Computed values

## CrMnP (space group P-62m, #189)
r²SCAN results
magnetic moment per formula unit: 1.4 μB

## KMnGaF6 (space group Imma, #74)
r²SCAN results
magnetic moment per formula unit: 0.00 μB

## CaGd2Zn6 (space group P6/mmm, #191)
LDA+U+SOC results
remark: another spin order may be lower
magnetic moment per formula unit: 14.82 μB

## Sr9Ni7O21 (space group R-3c)
r2SCAN+U results
magnetic moment per formula unit: 0.00 μB